At the PBE level, K₃SbS₄ [R3c, rhombohedral] shows a unit cell volume (hexagonal axes, Z = 6) of 1471 Å³ and a volume per atom of 30.65 Å³.